Computed values

formula	symmetry	method	remark	result
AsBaSb	P2_1/m	PBEsol	-	unit cell volume (Z = 2) 186.9 Å³
Hf2Ru	P4/mmm	LDA	-	volume of the conventional unit cell (Z = 2) 104.9 Å³
FeP2Ti6	P-62m	r2SCAN	-	unit cell volume 132.2 Å³; number of formula units Z 1
CoFeZr4	I422	EAM (force field)	doubtful: it relaxed to a cell whose proportions differ from the given one's by over 8%	unit cell volume 217.2 Å³; number of atoms in the cell 12; volume per atom 18.10 Å³
CsN4Nb2Rb	F-43m	HSE06	-	cell volume 690.4 Å³; number of formula units Z 4
NbWMo2	F-43m	r2SCAN	-	unit cell volume 259.0 Å³; number of formula units Z 4
LiGdMo2O8	P2/c	r2SCAN	-	volume of the unit cell 295.0 Å³; number of formula units Z 2; volume per atom 12.29 Å³
CrF4Rb	P4/mbm	PBE+U	-	unit cell volume 192.1 Å³; number of formula units Z 2; volume per atom 16.01 Å³